Computed values

We ran HSE06 on FeNbO4 (ferric niobate) (F222) and found that its volume of the conventional unit cell (24 atoms) is 294.0 Å³.

We ran r2SCAN on Bi2O3 (Pnma) and found that its volume of the conventional unit cell (20 atoms) is 306.4 Å³ and its volume per atom is 15.32 Å³.